Calculated properties

formula & symmetry & case & theory & remark & net magnetic moment [μB per atom] & measured \\
\hline
CoMoPt2 & Pmm2 & +−+− spin arrangement & DFT-r2SCAN & - & 0.0 & - \\
Mn4Si2Zr & P4_2/mnm & - & DFT-r2SCAN & - & 0.0 & - \\
NaO3U & Pm-3m & - & DFT-PBEsol & - & 0.2 & - \\
CrReO4 & C2/m & - & r²SCAN+U & - & 0.0 & - \\
GaPd8V2 & C2/m & - & DFT-r2SCAN & - & 0.0 & - \\
Nd3AsSe3 & I4132 & - & r²SCAN+rVV10 & 4f moments left out & 0.0 & - \\
Ni2Pd3 & C2/c & - & DFT-r2SCAN & - & 0.5 & - \\
AgCo2Cu2Ni & Amm2 & - & BEEF-vdW & - & 0.6 & - \\
Sr3Ce3NpN8 & R-3m & - & DFT-r2SCAN & - & 0.0 & - \\
O5RbW2 & Pnma & - & DFT-r2SCAN & - & 0.0 & - \\
B3Ba2BrO9Sr3 & C222_1 & - & DFT-r2SCAN & - & 0.0 & - \\
Br5CuK2Tl & Cmc2_1 & - & r²SCAN+U+rVV10 & - & 0.0 & - \\
CaI4V & P2/m & - & rev-vdW-DF2 & - & 0.5 & - \\
Zr4IrCu & P4/mmm & - & DFT-r2SCAN & - & 0.0 & - \\
rocksalt EuS & - & - & vdW-DF-cx & - & 3.5 & saturation moment per atom = 3.4 μB (extrapolated to 0 K) \\
Au3Mo7PdTa & C2/m & - & DFT-r2SCAN & - & 0.0 & - \\
Fe3Sn2Ge & P6/mmm & spins up-up-down & DFT (LDA) & doubtful & 0.2 & - \\
Se2Sn & I4/mcm & - & r²SCAN+rVV10 & - & 0.0 & - \\
CoLa2N3 & Immm & - & DFT (LDA) & - & 0.3 & - \\
FePdTa2 & P4/mmm & - & DFT-r2SCAN & - & 0.3 & - \\
HfTi3Bi & C2/m & - & DFT-r2SCAN & - & 0.0 & - \\
wurtzite CGe & P6_3mc & - & DFT-r2SCAN & - & 0.0 & - \\
NpO12Pu3Rb4 & Immm & - & DFT-r2SCAN & - & 0.0 & - \\
AgCo3Pd2Se8 & R3m & - & DFT-r2SCAN & - & 0.0 & - \\
MgHgTe2 & I-42d & - & r²SCAN+rVV10 & - & 0.0 & - \\
NiPdRhV & I-4m2 & - & DFT-r2SCAN & - & 0.1 & - \\
Cr3Fe2O12 & Pbcn & - & r²SCAN+U & - & 0.0 & - \\
Ca2RuSbO7 & Imma & - & DFT-r2SCAN & - & 0.0 & - \\
BCrF6In & P1 & - & r²SCAN+U & - & 0.4 & - \\
CsCuPoTe2Se & P212121 & - & r²SCAN+rVV10 & - & 0.0 & - \\
BiGd & P4/mmm & - & DFT-r2SCAN & - & 3.8 & - \\
Ag5La6Sb & Immm & - & DFT-r2SCAN & - & 0.2 & - \\